[r²SCAN+rVV10] monoclinic C9H4Br3N in P2_1/c: volume of the unit cell = 922.8 Å³, number of atoms in the cell = 68, volume per atom = 13.57 Å³
[HSE12] orthorhombic PbCu2O3 in Cmmm: conventional cell volume = 163.8 Å³, number of atoms in the cell = 12, volume per atom = 13.65 Å³
[r²SCAN+U] tetragonal K2Fe2SiO6 in P4_3: unit-cell volume (44 atoms) = 723.4 Å³
[SevenNet-0 (machine-learned potential)] MoTaV2O8 in Cm: volume of the conventional unit cell = 321.0 Å³, number of formula units Z = 2, volume per atom = 13.37 Å³
[PET-OMat-S (machine-learned potential)] cubic Pb7Si in P-43m: cell volume (8 atoms) = 320.3 Å³
[PET-OMAD-S (machine-learned potential)] orthorhombic Ga5Al3Bi8 in Amm2: unit cell volume = 1018 Å³, number of atoms in the cell = 32
[r²SCAN] cubic Nb3Al2O in P4_132: volume of the unit cell = 349.0 Å³, number of formula units Z = 4, volume per atom = 14.54 Å³
[PET-OMat-S (machine-learned potential)] rhombohedral CoNiSi2Ge2 in R-3m: volume of the conventional unit cell (hexagonal axes, 18 atoms) = 254.1 Å³, volume per atom = 14.11 Å³